Formula  Symmetry  Case  Functional  CBM depth below vacuum [eV]
Po2Bi2S  -  nanosheet  HSE12  4.1
LiMgBN2  #119  (100) slab, thickness t = 15.1 Å  HSE  1.9
O3-type NaFeO2  -  (10-11) slab, top layer half a plane of Na, then O, from the bulk band edges  HSE  2.1
CuAlTeO6  #102  (100) slab, top layer 3 O, then CuAlTe, pattern: 1 of 2 that end so, from the bulk band edges  r²SCAN  7.2
ZnIn2SnAs4  #121  (110) slab, top layer As, then 2 In, from the bulk band edges  HSE  4.6
Th2N2Se  P-3m1  (11-20) surface, 4.0 Å film  mBEEF  2.5
BSe  #164  nanosheet, number of layers: 1  LDA+SOC  3.1
Ba2TiS4  #11  (001) slab, top layer Ba, then S, from the bulk band edges  HSE  1.7
SrCaSn2O6  #31  (110) slab, top layer Sr (out of SrO), then O, O (out of SrO) and O, from the bulk band edges  HSE  3.5
Tl2Hg3S4  #15  (20-1) slab, top layer S, then Hg and Tl, from the bulk band edges  HSE  3.6
Ag2FeSnSe4  #31  (100) slab, top layer half a plane of Ag2Se2, then FeSnSe2, from the bulk band edges  HSE  5.0
half-Heusler TaCoSn  -  (110) slab, top layer TaCoSn, then TaCoSn, from the bulk band edges  HSE  3.6
KLiMnCl6  #149  (11-20) slab, thickness t = 9.3 Å  GGA-PBEsol  6.5
BaSrTi2O6  #123  (100) slab, top layer Ti2O4, then BaSrO2, from the bulk band edges  HSE  4.2
FeSeS  #31  (010) slab, top layer Se, then Fe, from the bulk band edges  HSE  3.6
CdZn4Se5  #119  (001) slab, top layer half a plane of Zn, then Se, Zn, Se and Cd, from the bulk band edges  r²SCAN  4.1